[r2SCAN+rVV10] K2H7F9 in #1: density = 1.84 g/cm³, energy above competing phases = 19 meV/atom, cohesive energy = 3.50 eV/atom